DFT results

Formula, Symmetry, Method, Remark, Result
SrYb(CN2)Cl2, Cm, r2SCAN, -, electron DOS mass mde 0.51 mₑ; conduction-band effective DOS at 300 K 9.2e+18 per cm³; energy offset of the second conduction band from the first 0.50 eV; hole DOS effective mass 46 mₑ; effective density of states in the valence band at 300 K 7.8e+21 per cm³; VB1–VB2 splitting 0.00 eV
Sr3Ta2O2N4, I4/mmm, r2SCAN, -, interband contribution to ε2 at 3 eV 4.7; interband contribution to ε2 at 5 eV 5.1
Ba2SrYSe4, P2/m, r2SCAN+rVV10, -, N(EF) 0.26 per eV per atom
ordered LaPd3Sn0.5Ge0.5, C2/m, SOGGA, doubtful: it relaxed to a cell whose proportions differ from the given one's by over 8%, density of states within about 0.4 eV of the Fermi energy 0.522 states/eV per atom